[AM05] PbHg6Te7 (lead mercury telluride) [R3m]: unit-cell volume (hexagonal axes, 42 atoms) = 1544 Å³